La<sub>2</sub>AgAlSe<sub>5</sub> in Cmc2<sub>1</sub> by r2SCAN+rVV10 shifted to the HSE06 gap -> a-axis refractive index at 589 nm 3.14, n (E ∥ b, λ = 589 nm) 3.12, refractive index along the c axis at 589 nm 3.21
K3Sn5Cl3F10 in Cmcm by r2SCAN+rVV10 -> minimum tin–fluorine bond distance d<sub>min</sub> 2.02 angstrom, minimum potassium–fluorine bond distance d<sub>min</sub> 2.62 angstrom, minimum tin–chlorine bond distance d<sub>min</sub> 2.82 angstrom